MgCdCoAs₂O₈ [No. 1]; HLE17; largest on-site spin moment: 2.663 μB
Rb₂CuCrCl₆ [No. 164], parallel spins; DFT (LDA); largest on-site spin moment: 2.535 μB